Calculated properties

r2SCAN, with independent particles run on ScIr3H (Pm-3m), gap: HSE06, wavelength: 365, period: 100, width: 30, height: 150 finished: film's refractive index n at 365 nm = 3.97, film's extinction coefficient k at 365 nm = 3.48